Simulation summary

Mn2Pt5Ga in Pbam / r2SCAN / C44: 92.8 GPa / C55: 99.1 GPa / C66: 46.4 GPa
V5W4Mn in P4/mmm / r2SCAN / μ_Mn: 2.79 μB
ordered Mg0.8Zn0.2O in Cmmm / r2SCAN / formation energy: -2.71 eV atom⁻¹
Sc8C4N in R-3m / r2SCAN / saturation magnetization: 0.062 T / spin polarisation P(EF): -51 %
HfRhAl5 in P4/mmm / r2SCAN (remark: metallic, and in good metals electrons carry most of the heat) / ratio of bulk modulus to shear modulus: 1.64 / speed of sound (longitudinal): 6.19 km s⁻¹ / vt: 3.59 km s⁻¹ / average sound velocity: 3.99 km s⁻¹ / ΘD: 465 K / minimum phonon thermal conductivity: 1.1 W/(m·K)
D024 TiPd3 in P63/mmc, vanadium substituting for Ti (site 2 of 2), 1 out of 12 / SevenNet-0 (machine-learned potential) / substitution energy: 1.39 eV
Na8Ga2O7 in P21/c, Mg on Na's site, site 4e at -0.0 0.23 0.13 / r2SCAN with HSE06 band edges (remark: further charges may be stable) / (+/0) level relative to the valence band maximum: 3.90 eV / (+/0) level's depth below the conduction band minimum: 0.08 eV
ordered Ba0.5Sr0.5Al2O4 in P1 / HSE06 (remark: doubtful: the cell and its end members may not have kept one structure) / ΔE_mix vs. C2 SrAl2O4 and C2 BaAl2O4: 4.450 meV/atom
SrPd3In2 in P63/mmc / r2SCAN / ρλ product along the least favorable axis: 21.3 ×10⁻¹⁶ Ω m²
InBi in P4/nmm, (100) surface plane, terminated by half a plane of InBi over InBi / r2SCAN+rVV10 / mean of the two principal surface stresses (tension positive): 0.5 N/m
ScHf5Si4 in P4/m / r2SCAN / DOS at the Fermi level (SOC included): 0.69 per eV per atom / cohesive energy with SOC: 6.09 eV atom⁻¹
PbTi3O7(001) (P21/m) on a TeO2(110) (P41212) substrate / r2SCAN+rVV10 with HSE06 band edges / barrier height for holes going from PbTi3O7 to TeO2: -0.12 eV / barrier height for electrons going from TeO2 to PbTi3O7: -0.96 eV
Cd3Sn3Se5Te in C2/m / PBEsol / N(E) within ~0.4 eV of EF: 0.204 states/eV per atom
ordered Sr0.5Ca0.5O in P4/mmm / PBEsol / calculated min. direct gap: 3.199 eV
ordered Cs1.5Rb1.5Bi in P3m1 / HSE06 / calculated minimum direct energy gap: 0.54 eV / calculated Eg^SOC: 0.05 eV / calculated minimum vertical band gap in the presence of SOC: 0.05 eV
La3Au4Si2 in C2/m / r2SCAN / C44: 40.2 GPa / C55: 36.8 GPa / C66: 36.6 GPa / C15: -16.4 GPa / C25: -9.6 GPa / C35: -15.3 GPa